formula & symmetry & case & functional & result \\
\hline
Y$_{6}$Te$_{3}$Se$_{2}$S & #12 & - & r²SCAN+rVV10 & DOS(E$_{F}$) 0.30 per eV per atom \\
CrAs & #194 & (10-12)-oriented surface & r2SCAN & work function φ 4.62 eV \\